- TiPdGe [#189]: r²SCAN S_vib(50 K) 8.7 J/(mol K), S_vib(100 K) 30.9 J/(mol K), S_vib(200 K) 70.2 J/(mol K), S_vib(298 K) 97.2 J/(mol K), S_vib(600 K) 147.9 J/(mol K), S_vib(1000 K) 185.7 J/(mol K)
- Ta5W [#65]: r²SCAN distance to the convex hull 14 meV per atom, E_coh per atom 7.99 eV atom⁻¹, Fermi-level density of states 1.07 per eV per atom, bare Sommerfeld coefficient 15.06 mJ/(mol K²), ρ 17.08 g cm⁻³, ΔEf with SOC -0.032 eV atom⁻¹
- Rb4Ag3Cl10 [#139]: r²SCAN+rVV10 distance to the convex hull 4 meV per atom, E_coh per atom 3.00 eV atom⁻¹, Fermi-level density of states 0.26 per eV per atom, bare Sommerfeld coefficient 10.4 mJ/(mol K²), ρ 3.68 g cm⁻³
- In-substituted Au8Al3 (4 of 12 Al sites): r²SCAN relative volume change upon formation from the pure elements -3.30 %, formation energy (E_form) -0.229 eV/atom, energy relative to the lowest-energy decomposition products 0.0064 eV/atom
- Ba2ZrPtO6 [#225]: GGA-PBEsol lowest ω_opt(Γ) (< 0 if imaginary) 114.1 cm-1, average electronic part of the relative permittivity 6.033, mean linear expansion coefficient α at 300 K 6.988 10⁻⁶/K, thermodynamic Grüneisen parameter γth at 300 K 1.505, Cp(300 K) 203.6 J/(mol K), entropy at 298.15 K 232.1 J/(mol K)
- InAlSe2 [C2/m]: r²SCAN+rVV10 distance to the convex hull 82 meV per atom, E_coh per atom 3.70 eV atom⁻¹, Fermi-level density of states 0.06 per eV per atom, bare Sommerfeld coefficient 0.56 mJ/(mol K²), ρ 4.38 g cm⁻³
- MoNi9As2 [#123], biaxial ε∥ = +2.4%, (110) plane: PBEsol+DMFT Sommerfeld coefficient γ 54.95 mJ/(mol K²)
- dimolybdenum nitride (Mo2N) [#194]: PBEsol+DMFT Sommerfeld coefficient γ 7.050 mJ/(mol K²)
- Ti5Ge [#65]: r²SCAN distance to the convex hull 67 meV per atom, E_coh per atom 4.82 eV atom⁻¹, Fermi-level density of states 0.77 per eV per atom, bare Sommerfeld coefficient 10.92 mJ/(mol K²), ρ 5.21 g cm⁻³
- Al3GaN4 [#8]: r²SCAN mean linear expansion coefficient α at 300 K 2.936 10⁻⁶/K, thermodynamic Grüneisen parameter γth at 300 K 0.758, Cp(300 K) 124.64 J/(mol K), entropy at 298.15 K 90.88 J/(mol K)
- SnSiCo6Ge4 [#191]: PBEsol+DMFT Sommerfeld coefficient γ 10.67 mJ/(mol K²)
- BaRhBN [#129]: r²SCAN distance to the convex hull 97 meV per atom, E_coh per atom 5.40 eV atom⁻¹, Fermi-level density of states 0.52 per eV per atom, bare Sommerfeld coefficient 4.92 mJ/(mol K²), ρ 6.92 g cm⁻³
- MgHfIr2 [Fm-3m]: r²SCAN distance to the convex hull 0.0 meV per atom, E_coh per atom 6.49 eV atom⁻¹, Fermi-level density of states 0.05 per eV per atom, bare Sommerfeld coefficient 0.48 mJ/(mol K²), ρ 15.25 g cm⁻³, ΔEf with SOC -0.898 eV atom⁻¹
- (11-20)-oriented CoPtNi3 surface [#160], film 5.1 angstroms in thickness: PBEsol+DMFT Sommerfeld coefficient γ 142.80 mJ/(mol K²)
- Sr2InSn2 [#128]: r²SCAN distance to the convex hull 69 meV per atom, E_coh per atom 3.13 eV atom⁻¹, Fermi-level density of states 0.25 per eV per atom, bare Sommerfeld coefficient 2.90 mJ/(mol K²), ρ 5.43 g cm⁻³, ΔEf with SOC -0.632 eV atom⁻¹
- Sr3FeScO6 [#167]: r²SCAN+U heat capacity at 50 K and constant volume 35 J/(mol K), heat capacity at 100 K and constant volume 104 J/(mol K), heat capacity at 200 K and constant volume 190 J/(mol K), heat capacity at 298 K and constant volume 228 J/(mol K), heat capacity at 600 K and constant volume 261 J/(mol K), heat capacity at 1000 K and constant volume 270 J/(mol K)